Computed values

monoclinic Ca$_3$Cu$_3$Pt (space group C2/m)
functional: r²SCAN
energy above hull: 88 meV/atom
cohesive energy: 3.71 eV/atom
states at Fermi level: 0.32 per eV per atom
unenhanced Sommerfeld coefficient: 5.39 mJ/(mol K²)
density: 5.56 g/cm³
formation energy with spin-orbit coupling: -0.325 eV/atom

KCuZrTe2S (space group Cmcm)
functional: r²SCAN+rVV10
energy above hull: 18 meV/atom
cohesive energy: 4.30 eV/atom
states at Fermi level: 0.03 per eV per atom
unenhanced Sommerfeld coefficient: 0.42 mJ/(mol K²)
density: 5.19 g/cm³
formation energy with spin-orbit coupling: -1.107 eV/atom